According to PBEsol, FrAuS (Cmcm, no. 63) (remark: doubtful) has a m<sub>h</sub>* (harmonic average over directions) of 0.265 m₀.
According to PBEsol, Rb<sub>2</sub>CaThS<sub>4</sub> (P2/m, no. 10) has a m<sub>h</sub>* (harmonic average over directions) of 1.121 m₀, a Voigt–Reuss–Hill shear modulus of 23.53 GPa, a Young's modulus E in the Hill approximation of 59.14 GPa, a ν<sub>H</sub> of 0.257 and a polycrystalline P-wave velocity of 4.136 km s⁻¹.
According to r2SCAN+rVV10, LiLuPtSn (F-43m, no. 216) has a m<sub>h</sub>* (harmonic average over directions) of 0.225 m₀.
At the PBEsol level, TlGaCl<sub>3</sub>F<sub>3</sub> (P1, no. 1) (remark: doubtful) shows a m<sub>h</sub>* (harmonic average over directions) of 1.897 m₀.
At the HSEsol+SOC level, Ba<sub>2</sub>Si<sub>3</sub>O<sub>8</sub> (P2<sub>1</sub>, no. 4) (+1.5% biaxial strain in the (001) plane, other dimensions held) (remark: doubtful) shows a m<sub>h</sub>* (harmonic average over directions) of 5.229 m₀.
At the GAM level, C<sub>26</sub>H<sub>34</sub>N<sub>4</sub> (P-1, no. 2) (at 1 GPa) (remark: doubtful) shows a m<sub>h</sub>* (harmonic average over directions) of 4.037 m₀.
At the mBJ level, Sr4PBiO (I4mm) (remark: doubtful) shows a m<sub>h</sub>* (harmonic average over directions) of 0.440 m₀.
According to PBEsol, Li<sub>2</sub>YScS<sub>4</sub> (P2/m, no. 10) has a m<sub>h</sub>* (harmonic average over directions) of 0.703 m₀, a Voigt–Reuss–Hill shear modulus of 35.86 GPa, a Young's modulus E in the Hill approximation of 88.54 GPa, a largest normal-mode wavenumber at the simulation cell's Brillouin-zone center of 337.7 cm^-1, a ν<sub>H</sub> of 0.234 and a polycrystalline P-wave velocity of 5.773 km s⁻¹.
According to r2SCAN, ordered Rb0.25Li0.75GaH (Pm) (remark: doubtful) has a m<sub>h</sub>* (harmonic average over directions) of 0.062 m₀.
According to HSE06, Rb2CaMgAs2 (P-4m2) (remark: doubtful) has a m<sub>h</sub>* (harmonic average over directions) of 1.564 m₀.
According to r2SCAN, Rb3KZn2SnPb (Pm) has a m<sub>h</sub>* (harmonic average over directions) of 1.101 m₀ and an excess enthalpy over a mechanical mixture of Pm Rb<sub>3</sub>KZn<sub>2</sub>Pb<sub>2</sub> and Pm Rb<sub>3</sub>KZn<sub>2</sub>Sn<sub>2</sub> of 0.297 meV per atom.
According to PBEsol, KGeP (R3m) has a m<sub>h</sub>* (harmonic average over directions) of 0.335 m₀, a Voigt–Reuss–Hill shear modulus of 26.95 GPa, a Young's modulus E in the Hill approximation of 65.82 GPa, a C<sub>11</sub> of 88.79 GPa and a C<sub>12</sub> of 22.42 GPa.